ZnCaO2 (R3m) | WC | volume of the conventional unit cell (hexagonal axes): 173.3 Å³ | number of formula units Z: 3 | volume per atom: 14.44 Å³
CaMg3SiN4 (I41/a) | r2SCANh | unit cell volume: 1725 Å³ | number of formula units Z: 16
ScP (F-43m) | hybrid DFT (HSE06) | cell volume V: 207.8 Å³ | number of formula units Z: 4 | volume per atom: 25.97 Å³
Mo9Be4Li7Si14N36 (Amm2) | r2SCAN+rVV10 | conventional cell volume (Z = 2): 1329 Å³
NaTlZn2P2 (P-3m1) | MS-B86bl | unit cell volume: 134.6 Å³ | number of atoms in the cell: 6
NiV2Na3O6 (P-1) | PBE+U | unit cell volume (Z = 1): 129.1 Å³
NiLiO2 (C2/m) | MACE-MPA-0 (machine-learned potential) | unit-cell volume: 70.03 Å³ | number of formula units Z: 2
Zr3VO (Cmcm) | DFT-PBEsol | cell volume V (20 atoms): 331.2 Å³ | volume per atom: 16.56 Å³